First-principles data

Task: estimate the r2SCAN+rVV10 result for CsUV3O11 (P2_1/c).
Answer: electron density of states mass 5.5 m_e, effective density of conduction states at 300 K 3.3e+20 per cm³, distance to the next conduction band 0.00 eV, hole mass 2.5 m_e, hole density of states mass 4.5 m_e and effective density of valence states at 300 K 2.4e+20 per cm³

Q: What does DFT-r2SCAN give for Ag2SiS3 (Cmc2_1)?
A: The electron density of states mass is 0.26 m_e, the effective density of conduction states at 300 K is 3.3e+18 per cm³, the distance to the next conduction band is 0.91 eV, the hole mass is 1.0 m_e, the hole density of states mass is 1.9 m_e and the effective density of valence states at 300 K is 6.6e+19 per cm³.

Q: What does DFT-r2SCAN give for YWN3 (Cmcm)?
A: The electron density of states mass is 2.1 m_e, the effective density of conduction states at 300 K is 7.6e+19 per cm³, the distance to the next conduction band is 0.95 eV, the hole mass is 1.1 m_e, the hole density of states mass is 2.2 m_e and the effective density of valence states at 300 K is 8.1e+19 per cm³.

Task: estimate the r2SCAN+rVV10 result for HoInSnCl6 (P312).
Answer: electron density of states mass 2.9 m_e, effective density of conduction states at 300 K 1.3e+20 per cm³, distance to the next conduction band 0.12 eV, hole mass 1.6 m_e, hole density of states mass 1.8 m_e and effective density of valence states at 300 K 6e+19 per cm³

Q: What does DFT-r2SCAN give for T-lanthanum copper oxide (I4/mmm)?
A: The electron density of states mass is 3.7 m_e, the effective density of conduction states at 300 K is 1.8e+20 per cm³, the distance to the next conduction band of its spin is 2.34 eV, the hole mass is 1.4 m_e, the hole density of states mass is 4.0 m_e and the effective density of valence states at 300 K is 2e+20 per cm³.

Q: What does DFT-r2SCAN give for α-barium metaborate?
A: The electron density of states mass is 0.61 m_e, the effective density of conduction states at 300 K is 1.2e+19 per cm³, the distance to the next conduction band is 0.70 eV, the hole mass is 3.3 m_e, the hole density of states mass is 8.9 m_e and the effective density of valence states at 300 K is 6.7e+20 per cm³.

Q: What does DFT-r2SCAN give for monocalcium silicate (CaSiO3) (P2_1/c)?
A: The electron density of states mass is 0.47 m_e, the effective density of conduction states at 300 K is 8.1e+18 per cm³, the distance to the next conduction band is 0.88 eV, the hole mass is 7.4 m_e, the hole density of states mass is 8.7 m_e and the effective density of valence states at 300 K is 6.5e+20 per cm³.

Q: What does DFT-r2SCAN give for Ca3Er2UN6 (C2/m)?
A: The electron density of states mass is 6.3 m_e, the effective density of conduction states at 300 K is 4e+20 per cm³ and the distance to the next conduction band is 0.33 eV.

Q: What does DFT-r2SCAN give for Tl2B4O7 (P-1)?
A: The electron density of states mass is 6.1 m_e, the effective density of conduction states at 300 K is 3.8e+20 per cm³, the distance to the next conduction band is 0.01 eV, the hole mass is 3.0 m_e, the hole density of states mass is 2.8 m_e and the effective density of valence states at 300 K is 1.2e+20 per cm³.

Task: estimate the DFT-r2SCAN result for Ca4PS2Br (P2/m).
Answer: electron density of states mass 0.56 m_e, effective density of conduction states at 300 K 1.1e+19 per cm³, distance to the next conduction band 0.02 eV, hole mass 0.67 m_e, hole density of states mass 1.1 m_e and effective density of valence states at 300 K 2.8e+19 per cm³

Q: What does r2SCAN+rVV10 give for LiH4IO6·H2O (P-1)?
A: The electron density of states mass is 0.80 m_e, the effective density of conduction states at 300 K is 1.8e+19 per cm³, the distance to the next conduction band is 0.91 eV, the hole mass is 3.9 m_e, the hole density of states mass is 4.7 m_e and the effective density of valence states at 300 K is 2.6e+20 per cm³.

Q: What does DFT-r2SCAN give for Cu3NbSeS3 (R3m)?
A: The electron density of states mass is 2.7 m_e, the effective density of conduction states at 300 K is 1.1e+20 per cm³, the distance to the next conduction band is 0.50 eV, the hole mass is 0.96 m_e, the hole density of states mass is 1.7 m_e and the effective density of valence states at 300 K is 5.3e+19 per cm³.

Q: What does DFT-r2SCAN give for GdAgS2 (P4_12_12)?
A: The electron density of states mass is 7.1 m_e, the effective density of conduction states at 300 K is 4.8e+20 per cm³, the distance to the next conduction band of its spin is 0.00 eV, the hole mass is 1.4 m_e, the hole density of states mass is 2.4 m_e and the effective density of valence states at 300 K is 9.6e+19 per cm³.

Task: estimate the r2SCAN+U result for Fr2NaNiF6 (I4/mmm).
Answer: electron density of states mass 7.8 m_e, effective density of conduction states at 300 K 5.4e+20 per cm³, distance to the conduction bottom of the other spin 1.53 eV, hole mass 11 m_e, hole density of states mass 7.1 m_e and effective density of valence states at 300 K 4.8e+20 per cm³

Task: estimate the DFT-r2SCAN result for zirconyl sulphate (ZrO(SO4)) (Pnma).
Answer: electron density of states mass 2.5 m_e, effective density of conduction states at 300 K 1e+20 per cm³, distance to the next conduction band 0.00 eV, hole mass 1.9 m_e, hole density of states mass 7.9 m_e and effective density of valence states at 300 K 5.5e+20 per cm³

Q: What does r2SCAN+rVV10 give for C11H12N4S2 (P-1)?
A: The electron density of states mass is 4.2 m_e, the effective density of conduction states at 300 K is 2.2e+20 per cm³, the distance to the next conduction band is 0.36 eV, the hole mass is 3.0 m_e, the hole density of states mass is 5.1 m_e and the effective density of valence states at 300 K is 2.9e+20 per cm³.